GGA-PBEsol gives CrNbSe4 [Cmmm] a unit cell volume (Z = 2) of 256.3 Å³. r²SCAN predicts that Cs5HBr4 [I4/mmm] has a unit cell volume (20 atoms) of 938.3 Å³ and a volume per atom of 46.91 Å³. r2SCAN+SOC gives WPtCu [P-6m2] a unit cell volume (Z = 1) of 42.22 Å³ and a volume per atom of 14.07 Å³. r2SCAN+rVV10 predicts that ScSn3 [Pm-3m] has a unit cell volume (Z = 1) of 95.76 Å³ and a volume per atom of 23.94 Å³. GGA-PBEsol gives Ta2Mo2C3 [C2/m] a volume of the unit cell of 164.1 Å³, a number of atoms in the cell of 14 and a volume per atom of 11.72 Å³. r²SCAN predicts that AuV2S4 [Imm2] has a unit cell volume (Z = 2) of 271.3 Å³. SevenNet-l3i5 (machine-learned potential) gives Cr2Ir2C [C2/m] a cell volume of 115.7 Å³ and a number of atoms in the cell of 10. r²SCAN predicts that Ag4In3 [I4/mmm] has a unit-cell volume of 280.6 Å³ and a number of atoms in the cell of 14. optB88-vdW gives SrC6 [Pm-3m] a volume of the unit cell of 81.84 Å³ and a number of formula units Z of 1. r²SCAN gives MgAu8 [I4/mmm] a cell volume of 314.0 Å³ and a number of formula units Z of 2. optPBE-vdW predicts that Cs2KRbSe6 [Cm] has a volume of the conventional unit cell of 723.4 Å³ and a number of formula units Z of 2. r2SCAN+rVV10 gives LuGaBr [P-3m1] a conventional cell volume of 146.7 Å³ and a number of atoms in the cell of 6. GGA-PBEsol predicts that Mn4Co5 [I4/mmm] has a unit-cell volume (18 atoms) of 197.0 Å³. PET-OMat-S (machine-learned potential) predicts that PdAu6In2 [C2/m] has a unit cell volume (18 atoms) of 331.5 Å³ and a volume per atom of 18.42 Å³. GGA-PBEsol gives Y2AlGaO6 [R-3] a cell volume (hexagonal axes) of 314.8 Å³ and a number of formula units Z of 3. r2SCAN+D3(BJ) predicts that C7H3F2P [P21/m] has a conventional cell volume of 338.3 Å³, a number of atoms in the cell of 26 and a volume per atom of 13.01 Å³. PET-OMat-S (machine-learned potential) gives MnFe3PtNi [Pmm2] a volume of the unit cell (Z = 1) of 69.93 Å³. rev-vdW-DF2 predicts that Bi8Te3 [R-3m] has a volume of the conventional unit cell (hexagonal axes, Z = 3) of 1164 Å³. PET-OMAD-S+D3(BJ) (machine-learned potential) gives Ga2TeSe [P-6m2] a volume of the unit cell of 407.0 Å³, a number of formula units Z of 4 and a volume per atom of 25.44 Å³. r²SCAN gives BaSr3Cl4I4 [I4mm] a volume of the conventional unit cell (24 atoms) of 885.6 Å³ and a volume per atom of 36.90 Å³. r2SCAN+rVV10 predicts that Mo2AsS2 [P21/m] has a conventional cell volume of 170.2 Å³ and a number of atoms in the cell of 10. GGA-PBEsol predicts that MnCoPt2 [Pmmm] has a volume of the unit cell (4 atoms) of 53.30 Å³. GGA-PBEsol gives SrLaCu4Si4 [Cmmm] a volume of the unit cell (Z = 2) of 334.5 Å³. GGA-PBEsol gives AsTaO4 [Cmmm] a volume of the conventional unit cell (12 atoms) of 144.0 Å³. SevenNet-0 (machine-learned potential) predicts that Sb2O2Te [I4/mmm] has a conventional cell volume (10 atoms) of 191.5 Å³. MACE-MPA-0 (machine-learned potential) gives Ni5PtRh2 [I4/mmm] a unit cell volume of 200.9 Å³ and a number of formula units Z of 2. GGA-PBE predicts that NbZrO4 [P-4m2] has a volume of the conventional unit cell of 66.83 Å³ and a number of formula units Z of 1. PET-OMAD-S (machine-learned potential) gives cubic CsPbI3 a unit-cell volume (Z = 1) of 243.3 Å³. GGA-PBEsol gives rock-salt YSe [Fm-3m] a unit cell volume (Z = 4) of 184.0 Å³. MS2 gives NbPd4Pt4 [I4/mmm] a volume of the conventional unit cell (Z = 2) of 268.7 Å³. MACE-MPA-0+D3(BJ) (machine-learned potential) predicts that Ag2TaNbO6 [R-3] has a conventional cell volume (hexagonal axes) of 369.3 Å³, a number of atoms in the cell of 30 and a volume per atom of 12.31 Å³. GGA-PBE gives Y2CrVO6 [P21/c] a conventional cell volume (20 atoms) of 224.6 Å³ and a volume per atom of 11.23 Å³.